Calculated properties

| compound | symmetry | system | method | calculated smallest direct gap [eV] |
|---|---|---|---|---|
| Al<sub>2</sub>PBi | #122 | -1.5% uniaxial strain along [001] | HSE | 1.365 |